Calculated properties

crystal; space group; system; method; result
Zn3SeS2; Cc, no. 9; aluminum-on-zinc substitution, 4a site (0, 0.08, 0), most favorable growth conditions for the defect; r2SCAN with HSE06 band edges; "formation energy with Fermi level at valence band top (charge +1) -1.70 eV; formation energy with Fermi level at valence band top (charge 0) 1.25 eV; formation energy with Fermi level at valence band top (charge -1) 4.80 eV"
CaRhAs; I4/mmm, no. 139; -; r2SCAN meta-GGA; "plasma frequency 3.33 eV; rms Fermi velocity 3.91 ×10⁵ m/s; resistivity times mean free path 18.4 ×10⁻¹⁶ Ω m²; lowest plasma frequency 1.79 eV; highest plasma frequency 3.87 eV; resistivity times mean free path along best axis 13.8 ×10⁻¹⁶ Ω m²"
SrW0.75Mo0.25O4; I41/a, no. 88; random solid solution; r2SCAN meta-GGA; "mixing energy 0.0 meV/atom; interaction parameter 0.002 eV per shared site; density 5.92 g/cm³; volume above Vegard's law 0.0 %"
Ac2GeI2; R-3m; -; r2SCAN+rVV10; energy of formation -1.46 eV per atom